Calculations on Zn3Mo2O9 (space group P21/m) with DFT (r2SCAN) yield a maximum polar-mode LO frequency ωLO of 1005 cm⁻¹. Calculations on orthorhombic VLi₃F₆ with r2SCAN+U and HSE06 yield a maximum polar-mode LO frequency ωLO of 674 cm⁻¹. Calculations on tetragonal zircon VBiO₄ (space group No. 141) with DFT (r2SCAN) yield a maximum polar-mode LO frequency ωLO of 928 cm⁻¹. Calculations on InBiS₃ (space group No. 40) with r2SCAN and r2SCAN+rVV10 yield a maximum polar-mode LO frequency ωLO of 299 cm⁻¹. With r2SCAN+U and PBEsol+U, we obtain for RhNiBiO₆ (space group No. 102) a maximum polar-mode LO frequency ωLO of 694 cm⁻¹. With DFT (r2SCAN), we obtain for MoMgCa₂N₄ (space group No. 31) a maximum polar-mode LO frequency ωLO of 902 cm⁻¹. Calculations on (H3O)CdCl3 (space group Pnma) with r2SCAN and r2SCAN+rVV10 yield a maximum polar-mode LO frequency ωLO of 3222 cm⁻¹. With DFT (r2SCAN), we obtain for Sr3CaF8 (space group I4/mmm) a maximum polar-mode LO frequency ωLO of 409 cm⁻¹. With DFT (r2SCAN), we obtain for BaPtV2O8 (space group C2/m) a maximum polar-mode LO frequency ωLO of 958 cm⁻¹. With DFT (r2SCAN), we obtain for AlZnON (space group No. 26) a maximum polar-mode LO frequency ωLO of 880 cm⁻¹. Calculations on Au₂ZnO₄ (space group No. 141) with DFT (r2SCAN) yield a maximum polar-mode LO frequency ωLO of 702 cm⁻¹. With DFT (r2SCAN), we obtain for Sr-hardystonite (ZnSr₂Si₂O₇) a maximum polar-mode LO frequency ωLO of 1072 cm⁻¹.